## orthorhombic Au5K5O2Rb2 (Immm, No. 71)
DFT-r2SCAN results
Vzz(Rb): -12.8 ×10²¹ V/m²
(Vxx − Vyy)/Vzz at the Rb site: 0.01
Rb quadrupolar coupling magnitude: 41.2 MHz
highest NQR transition frequency for Rb: 20.6 MHz
Vzz(O): 11.0 ×10²¹ V/m²
(Vxx − Vyy)/Vzz at the O site: 0.13

## tetragonal Mn2Ni9Sc (P4/mmm, No. 123)
DFT-r2SCAN results
wavelength of the reflectance dip: 720 nm
reflectance at the dip: 50 %

## tetragonal Al8CaCu4 (I4/mmm, No. 139)
r2SCAN, from the Fermi surface results
mean plasma frequency: 4.50 eV

## (10-12)-oriented 1T-MoS2 surface
r2SCAN+rVV10 results
remark: perhaps lowered by a distortion
specific surface energy: 0.31 J/m^2

## monoclinic InSc3Zr (C2/m, No. 12)
DFT-r2SCAN results
interstitial electron count per f.u.: 0.07

## orthorhombic ordered Mg0.25Hg0.75Se0.75Te0.25 (Pmm2, No. 25)
DFT-PBEsol results
average DOS within approximately ±0.2 eV of the Fermi level: 0.412 states/eV per atom

## monoclinic Au4HfIn (C2/m, No. 12)
DFT-r2SCAN results
average net Bader charge per Hf atom: 1.93 e
average net Bader charge per Au atom: -0.69 e
average net Bader charge per In atom: 0.84 e

## monoclinic CaCd2Cs2S4 (C2/m, No. 12)
WC results
ΔHf: -1.34 eV/atom

## triclinic C8H12CdCl2N6O6 (P-1, No. 2)
r2SCAN+rVV10 results
pressure coefficient of the band gap dE_g/dP: -16.6 meV/GPa
computed V(dE_g/dV): 0.29 eV
computed V(∂Eg^dir/∂V): 0.09 eV
modulus of hydrostatic compression: 17.4 GPa

## orthorhombic ordered NiSb0.5As0.5 (Pbcm, No. 57)
DFT-r2SCAN results
average net Bader charge per Ni atom: -0.02 e
average net Bader charge per Sb atom: 0.24 e
average net Bader charge per As atom: -0.20 e

## Ir3Ge7-type Mo3Sb7
DFT-r2SCAN results
imaginary dielectric function ε2 (interband only) at 0.5 eV: 22
imaginary dielectric function ε2 (interband only) at 0.75 eV: 8.9
imaginary dielectric function ε2 (interband only) at 1 eV: 6.3
imaginary dielectric function ε2 (interband only) at 1.25 eV: 9.1
imaginary dielectric function ε2 (interband only) at 1.5 eV: 7.4
imaginary dielectric function ε2 (interband only) at 2 eV: 20

## orthorhombic Cl2O2U (Pnma, No. 62), S on the Cl site (S_Cl)
r2SCAN with HSE06 band edges results
free-to-bound emission linewidth at 300 K (hole capture in charge state -1): 0.48 eV

## monoclinic CaGe2HfO7 (C2, No. 5)
DFT-HSE06 results
ion-clamped dielectric constant: 3.20
optical index n: 1.79
birefringence Δn: 0.030
below-gap reflectance: 0.080
electronic polarisability: 14.8 Å³ per formula unit

## tetragonal Ge2HgNiY (I-4m2, No. 119), (001) biaxial strain, ε = +2.25%
DFT-r2SCAN results
wavenumber of the lowest-lying optical phonon at the Brillouin zone centre (negative if imaginary): -31.68 1/cm

## monoclinic BiBr6KRb2 (P2_1/c, No. 14)
DFT-HSE06 results
computed smallest valence-to-conduction band separation at the same k-point: 4.48 eV
computed band-gap energy (incl. SOC): 3.34 eV
computed direct band gap with SOC: 3.41 eV

## monoclinic Bi2Te3 (C2/m, No. 12), vacancy on the Bi sublattice (V_Bi), lattice site 4i, frac. coords [0.02, 0, 0.29]
r2SCAN+rVV10 with HSE06 band edges results
zero-phonon line (ZPL) for electron capture at q = 0: 0.29 eV
E_rel (e⁻ capture at q = 0): 0.37 eV
mean phonon energy Eph for capture of an electron by the 0 charge state: 5 meV
S (Huang–Rhys, lower bound) for e⁻ capture at q = 0: 71.6
classical electron capture barrier for charge state 0: 0.00 eV

## tetragonal CaCu2Mg4 (P4_2/mnm, No. 136)
r2SCAN with the coupling to phonons results
r2SCAN electronic specific heat coefficient γ, including any spin-orbit correction: 7.52 mJ/(mol K²)

## orthorhombic CrF8Li2Tl (Cmmm, No. 65)
r2SCAN + spin-orbit coupling results
orbital magnetic moment of chromium with spins along the b axis: -0.027 Bohr magnetons
Cr orbital magnetic moment (spin quantization axis along a): -0.030 Bohr magnetons

## rhombohedral Au2BaMg (R-3m, No. 166)
MACE-MPA-0 (machine-learned potential) results
wavenumber of the lowest-lying optical phonon at the Brillouin zone centre (negative if imaginary): 59.47 1/cm

## orthorhombic BaGa2Se2Te2 (Cccm, No. 66)
DFT-PBEsol results
Debye temperature ΘD from the average sound velocity: 181.1 K

## crystalline ReTa on amorphous Al2O3 with 7 O/nm² between them
DFT-r2SCAN results
remark: a learned potential made the glass; this method failed its lab check
Φm,eff: 5.003 eV

## Pm-3m NiAl(110) on P63/m PrBr3(10-10)
r2SCAN+rVV10 results
remark: this method failed a lab check: work of separation
work of interfacial separation: 0.18 J/m^2

## 2H-AgCoO2 (P6_3/mmc, No. 194)
DFT-HSE06 results
computed smallest valence-to-conduction band separation at the same k-point: 3.49 eV

## HfTiGe2O8 (C2/m), on the lattice of HfSnGe2O8
PBEsol+U results
computed smallest valence-to-conduction band gap at the same k-point: 1.217 eV